Simulation summary

Hole transport in dysprosium platinum boride (DyPt3B) in P4mm was studied in r2SCAN + SOC (remark: The undoped crystal's own electrons and holes change the coefficient by 10 μV/K or more up to 10²¹ per cm³ at 300 K, up to 10²¹ at 600 K and up to 10²¹ at 900 K, and the second set's often at heavier doping and lower temperature too. Those values, of which some even have their sign reversed, hang on the overlap, and on giving electrons and holes the same relaxation time. r2SCAN can close a real gap. In the DFT code and without spin-orbit coupling, HSE06 gives these bands no gap), where its Seebeck coefficient S at T = 900 K and doping concentration 1e+18 cm⁻³ equals 0 μV K⁻¹, its Seebeck coefficient S at T = 900 K and doping concentration 1e+19 cm⁻³ equals 0 μV K⁻¹, its Seebeck coefficient S at T = 900 K and doping concentration 1e+20 cm⁻³ equals 1 μV K⁻¹ and its Seebeck coefficient S at T = 900 K and doping concentration 1e+21 cm⁻³ equals 6 μV K⁻¹.
Within HSE06 + SOC, electron transport in intermetallic LiIrSn<sub>4</sub> in I4/mcm, #140 is found to have a Seebeck coefficient S at T = 900 K and doping concentration 1e+18 cm⁻³ of -14 μV K⁻¹, a Seebeck coefficient S at T = 900 K and doping concentration 1e+19 cm⁻³ of -15 μV K⁻¹, a Seebeck coefficient S at T = 900 K and doping concentration 1e+20 cm⁻³ of -18 μV K⁻¹ and a Seebeck coefficient S at T = 900 K and doping concentration 1e+21 cm⁻³ of -34 μV K⁻¹.
Within HSE06 + SOC, valence-band holes in K<sub>3</sub>VO<sub>2</sub>(SO<sub>4</sub>)<sub>2</sub> in P2<sub>1</sub>, #4 (remark: The holes are so heavy that they may hop rather than move in bands, which the calculation assumes) is found to have a Seebeck coefficient S at T = 900 K and doping concentration 1e+18 cm⁻³ of 871 μV K⁻¹, a Seebeck coefficient S at T = 900 K and doping concentration 1e+19 cm⁻³ of 673 μV K⁻¹, a Seebeck coefficient S at T = 900 K and doping concentration 1e+20 cm⁻³ of 474 μV K⁻¹ and a Seebeck coefficient S at T = 900 K and doping concentration 1e+21 cm⁻³ of 279 μV K⁻¹.
Within HSE, valence-band holes in intermetallic TmMgSn in I4/mmm, #139 is found to have a Seebeck coefficient S at T = 900 K and doping concentration 1e+18 cm⁻³ of -1 μV K⁻¹, a Seebeck coefficient S at T = 900 K and doping concentration 1e+19 cm⁻³ of -1 μV K⁻¹, a Seebeck coefficient S at T = 900 K and doping concentration 1e+20 cm⁻³ of -1 μV K⁻¹ and a Seebeck coefficient S at T = 900 K and doping concentration 1e+21 cm⁻³ of 1 μV K⁻¹.
Within r2SCAN + SOC, electron transport in aluminum rhodium oxide (AlRhO<sub>3</sub>) in P6<sub>3</sub>/mmc, #194 is found to have a Seebeck coefficient S at T = 900 K and doping concentration 1e+18 cm⁻³ of -833 μV K⁻¹, a Seebeck coefficient S at T = 900 K and doping concentration 1e+19 cm⁻³ of -635 μV K⁻¹, a Seebeck coefficient S at T = 900 K and doping concentration 1e+20 cm⁻³ of -437 μV K⁻¹ and a Seebeck coefficient S at T = 900 K and doping concentration 1e+21 cm⁻³ of -243 μV K⁻¹.
Within r2SCAN + SOC, electrons in KCuO2 in Cmcm (remark: The undoped crystal's own electrons and holes change the coefficient by 10 μV/K or more up to 10¹⁸ per cm³ at 900 K, and the second set's often at heavier doping and lower temperature too. Those values hang on the gap, and on giving electrons and holes the same relaxation time. r2SCAN usually makes a gap too narrow. HSE06 gives these bands a gap of 2.97 eV) is found to have a Seebeck coefficient S at T = 900 K and doping concentration 1e+18 cm⁻³ of -645 μV K⁻¹, a Seebeck coefficient S at T = 900 K and doping concentration 1e+19 cm⁻³ of -622 μV K⁻¹, a Seebeck coefficient S at T = 900 K and doping concentration 1e+20 cm⁻³ of -427 μV K⁻¹ and a Seebeck coefficient S at T = 900 K and doping concentration 1e+21 cm⁻³ of -234 μV K⁻¹.
Valence-band holes in lithium barium magnesium silicide (Li<sub>2</sub>BaMg<sub>2</sub>Si<sub>2</sub>) in R-3m, #166 was studied in r2SCAN + SOC (remark: The undoped crystal's own electrons and holes change the coefficient by 10 μV/K or more up to 10²⁰ per cm³ at 300 K, up to 10²⁰ at 600 K and up to 10²⁰ at 900 K, and the second set's often at heavier doping and lower temperature too. Those values, of which some even have their sign reversed, hang on the overlap, and on giving electrons and holes the same relaxation time. r2SCAN can close a real gap. HSE06 gives these bands no gap), where its Seebeck coefficient S at T = 900 K and doping concentration 1e+18 cm⁻³ equals -29 μV K⁻¹, its Seebeck coefficient S at T = 900 K and doping concentration 1e+19 cm⁻³ equals -26 μV K⁻¹ and its Seebeck coefficient S at T = 900 K and doping concentration 1e+21 cm⁻³ equals 80 μV K⁻¹.
Within r2SCAN + SOC, electron transport in praseodymium bismuth nitride (Pr<sub>2</sub>BiN) in P4/nmm, #129 (remark: The undoped crystal's own electrons and holes change the coefficient by 10 μV/K or more up to 10²⁰ per cm³ at 300 K, up to 10²⁰ at 600 K and up to 10²¹ at 900 K, and the second set's often at heavier doping and lower temperature too. Those values, of which some even have their sign reversed, hang on the overlap, and on giving electrons and holes the same relaxation time. r2SCAN can close a real gap. In the DFT code and without spin-orbit coupling, HSE06 gives these bands no gap) is found to have a Seebeck coefficient S at T = 900 K and doping concentration 1e+18 cm⁻³ of -6 μV K⁻¹, a Seebeck coefficient S at T = 900 K and doping concentration 1e+19 cm⁻³ of -7 μV K⁻¹, a Seebeck coefficient S at T = 900 K and doping concentration 1e+20 cm⁻³ of -18 μV K⁻¹ and a Seebeck coefficient S at T = 900 K and doping concentration 1e+21 cm⁻³ of -72 μV K⁻¹.